When Cs$_{4}$NaLiSb$_{2}$Cl$_{12}$ in I4/mmm, tetragonal is calculated with DFT (PBEsol), the conventional cell volume is 1189 Å³ and the number of formula units Z is 2.
We ran MACE-MPA-0 (machine-learned potential) on In$_{2}$GaAlSb$_{4}$ in Cm, monoclinic and found that its conventional cell volume is 524.5 Å³ and its number of formula units Z is 2.
When rock-salt InSb in Fm$\bar{3}$m, cubic is calculated with DFT (r2SCAN), the conventional cell volume is 225.8 Å³ and the number of formula units Z is 4.
We ran DFT (r2SCAN) on Be$_{2}$(SO$_{4}$)F$_{2}$ in I$\bar{4}$2d, tetragonal and found that its conventional cell volume is 425.9 Å³, its number of formula units Z is 4 and its volume per atom is 11.83 Å³.
When In$_{2}$B$_{2}$AsP$_{3}$ in P3m1, trigonal is calculated with DFT (r2SCAN), the conventional cell volume (Z = 1) is 147.5 Å³.
We ran DFT-LDA on Lu4P3Bi in Pm-3m and found that its conventional cell volume is 173.7 Å³ and its number of formula units Z is 1.
We ran DFT (r2SCAN) on YGa$_{3}$N$_{4}$ in Cmmm, orthorhombic and found that its conventional cell volume (Z = 2) is 172.4 Å³ and its volume per atom is 10.77 Å³.
When SrLuAl$_{4}$Ge$_{4}$ in P2/m, monoclinic is calculated with DFT (PBE), the conventional cell volume is 219.8 Å³, the number of atoms in the cell is 10 and the volume per atom is 21.98 Å³.
When wurtzite HgTe is calculated with PET-MAD-S 1.6+D3(BJ) (machine-learned potential), the conventional cell volume is 139.7 Å³, the number of atoms in the cell is 4 and the volume per atom is 34.93 Å³.
We ran DFT (r2SCAN) on Ca$_{3}$Ni$_{8}$ScO$_{16}$ in Pm, monoclinic and found that its conventional cell volume (Z = 1) is 269.1 Å³.
We ran MACE-MPA-0 (machine-learned potential) on Cs$_{2}$LiGaCl$_{6}$ in R$\bar{3}$m, rhombohedral and found that its conventional cell volume (hexagonal axes) is 1688 Å³, its number of atoms in the cell is 60 and its volume per atom is 28.14 Å³.
We ran DFT (r2SCAN) on Ti$_{5}$MnCo$_{6}$ in Cmmm, orthorhombic and found that its conventional cell volume is 314.2 Å³, its number of formula units Z is 2 and its volume per atom is 13.09 Å³.
When ZrMoN$_{2}$ in P$\bar{6}$m2, hexagonal is calculated with DFT (PBEsol), the conventional cell volume (Z = 1) is 42.86 Å³.
When NiAgCu$_{2}$ in I$\bar{4}$m2, tetragonal is calculated with EAM (force field), the conventional cell volume (Z = 2) is 106.5 Å³.
We ran DFT (r2SCAN) on Hf$_{5}$SnSe$_{12}$ in F222, orthorhombic and found that its conventional cell volume (72 atoms) is 1893 Å³.
We ran PET-OMAD-S (machine-learned potential) on MoNb$_{2}$N$_{3}$ in P$\bar{6}$m2, hexagonal and found that its conventional cell volume is 62.37 Å³, its number of formula units Z is 1 and its volume per atom is 10.39 Å³.
When CdInAsS in Pmn2$_{1}$, orthorhombic is calculated with DFT (r2SCAN), the conventional cell volume (8 atoms) is 215.3 Å³ and the volume per atom is 26.91 Å³.
We ran DFT (PBE) on Sr3Cr2O8 in R-3m and found that its conventional cell volume (hexagonal axes, 39 atoms) is 556.1 Å³.
When Gd5Pb3 in P63/mcm is calculated with DFT (r2SCAN), the conventional cell volume is 489.0 Å³ and the number of atoms in the cell is 16.
When V$_{3}$Ru$_{2}$Ir in C2/m, monoclinic is calculated with OFR2, the conventional cell volume is 161.1 Å³, the number of atoms in the cell is 12 and the volume per atom is 13.43 Å³.
When SrSnO$_{3}$ in C2/m, monoclinic is calculated with DFT (r2SCAN), the conventional cell volume (Z = 4) is 297.8 Å³ and the volume per atom is 14.89 Å³.
When LaZnGa$_{2}$AlP$_{4}$O in P3m1, trigonal is calculated with DFT (PBEsol), the conventional cell volume is 194.7 Å³ and the number of formula units Z is 1.
When Ga$_{4}$Bi$_{3}$SbS$_{8}$ in R$\bar{3}$m, rhombohedral is calculated with DFT (PBEsol), the conventional cell volume (hexagonal axes) is 1061 Å³ and the number of formula units Z is 3.
When Fe2Ni3 in Immm is calculated with DFT (PBE), the conventional cell volume (Z = 2) is 112.9 Å³.